- YFePt$_{6}$ (P4/mmm, #123): DFT (r2SCAN) shear modulus 79.3 GPa, Young's modulus 211 GPa, Poisson ratio 0.33, density 17.1 g/cm³, hydrostatic bulk modulus 211 GPa, universal anisotropy index 0.49
- Tb$_{3}$Ir$_{2}$Ge$_{3}$ (Cmcm, #63): DFT (r2SCAN) shear modulus 55.9 GPa, Young's modulus 144 GPa, Poisson ratio 0.29, density 11.1 g/cm³, hydrostatic bulk modulus 115 GPa, universal anisotropy index 0.04
- Mo$_{3}$RhB$_{3}$ (Cmcm, #63): DFT (r2SCAN) shear modulus 179 GPa, Young's modulus 451 GPa, Poisson ratio 0.26, density 9.22 g/cm³, hydrostatic bulk modulus 313 GPa, universal anisotropy index 0.17
- Ta$_{5}$Ga$_{3}$ (I4/mcm, #140): DFT (r2SCAN) shear modulus 110 GPa, Young's modulus 278 GPa, Poisson ratio 0.27, density 13.9 g/cm³, hydrostatic bulk modulus 198 GPa, universal anisotropy index 0.09